DFT results

DFT (LDA) gives cubic AgAuMg2 [Fm-3m] a volume of the unit cell of 267.0 Å³ and a number of atoms in the cell of 16.

DFT-PBEsol predicts that RbCl3 [R-3m] has a unit cell volume (hexagonal axes, 12 atoms) of 509.9 Å³.

DFT-r2SCAN predicts that cubic RuNi [Pm-3m] has a unit-cell volume of 24.18 Å³ and a number of formula units Z of 1.

DFT-PBEsol gives CaCu2SiSe3Te [Ama2] a volume of the unit cell (Z = 4) of 754.8 Å³ and a volume per atom of 23.59 Å³.

r2SCAN+D3(BJ) predicts that monoclinic CdTaI4 [C2/m] (remark: doubtful: two programs disagree under rVV10) has a unit cell volume (Z = 2) of 406.9 Å³ and a volume per atom of 33.91 Å³.

r2SCAN+D3(BJ) gives hexagonal Nb2Ca4O9 [P63/m] a unit cell volume (30 atoms) of 410.4 Å³.

DFT-r2SCAN gives Ca3Ag7Ge4 [Imm2] a unit cell volume of 566.4 Å³ and a number of formula units Z of 2.

r2SCAN+rVV10 predicts that tetragonal Bi2LaLi [P4/nmm] has a volume of the unit cell (8 atoms) of 225.8 Å³ and a volume per atom of 28.22 Å³.